{"compound": "aluminum tantalum oxide (AlTaO4)", "space_group": "C2/m", "system": "V_Ta center", "method": "r²SCAN with HSE06 band edges", "spectral width of the emission at T = 300 K (h⁺ capture, initial q = -2) [eV]": 0.69}